Simulation summary

We ran DFT (r2SCAN) on ZnV2O6 in Pbcn and found that its volume of the unit cell is 361.1 Å³, its number of atoms in the cell is 36 and its volume per atom is 10.03 Å³. We ran DFT (r2SCAN) on ZnCdMg<sub>4</sub>S<sub>6</sub> in P2/m and found that its volume of the unit cell is 214.6 Å³ and its number of atoms in the cell is 12. When vacancy-ordered double perovskite PtCs<sub>2</sub>Cl<sub>6</sub> in Fm-3m is calculated with rev-vdW-DF2, the volume of the unit cell is 1074 Å³ and the number of atoms in the cell is 36. We ran DFT (r2SCAN) on ZnPd<sub>7</sub> in Fm-3m and found that its volume of the unit cell (32 atoms) is 470.8 Å³. When GeSe in Pm-3m is calculated with DFT (r2SCAN), the volume of the unit cell (Z = 1) is 41.43 Å³. When InGaTe3 in P21/c is calculated with r²SCAN+rVV10, the volume of the unit cell is 672.0 Å³ and the number of formula units Z is 4. When Nb<sub>4</sub>LiNaK<sub>2</sub>O<sub>8</sub> in P3m1 is calculated with r²SCAN+rVV10, the volume of the unit cell is 180.3 Å³ and the number of formula units Z is 1. When CaSiAs<sub>2</sub> in I-42d is calculated with DFT (r2SCAN), the volume of the unit cell is 386.9 Å³, the number of formula units Z is 4 and the volume per atom is 24.18 Å³. We ran DFT (r2SCAN) on TiSrO<sub>3</sub> in Amm2 and found that its volume of the unit cell is 120.0 Å³ and its number of formula units Z is 2. We ran DFT (r2SCAN) on BaP<sub>6</sub>Te in P2<sub>1</sub>/m and found that its volume of the unit cell (Z = 2) is 488.5 Å³. We ran Stillinger-Weber (force field) on HgZn<sub>3</sub>S<sub>3</sub>Se in Amm2 and found that its volume of the unit cell is 350.2 Å³ and its number of formula units Z is 2. When PaZn<sub>2</sub>Br<sub>8</sub> in C2/m is calculated with r²SCAN+rVV10, the volume of the unit cell is 796.0 Å³ and the number of atoms in the cell is 22. We ran hybrid DFT (HSE06) on TiNa<sub>2</sub>O<sub>3</sub> in Imm2 and found that its volume of the unit cell (12 atoms) is 143.3 Å³. We ran DFT-LDA on Hg3Sb2Br2 in P-1 and found that its volume of the unit cell (7 atoms) is 224.3 Å³ and its volume per atom is 32.05 Å³. We ran DFT-LDA on SiO<sub>2</sub> in Pna2<sub>1</sub> and found that its volume of the unit cell is 173.1 Å³, its number of formula units Z is 4 and its volume per atom is 14.42 Å³. We ran DFT (PBEsol) on Ti3FeAl4 in P4/mmm and found that its volume of the unit cell (8 atoms) is 117.6 Å³.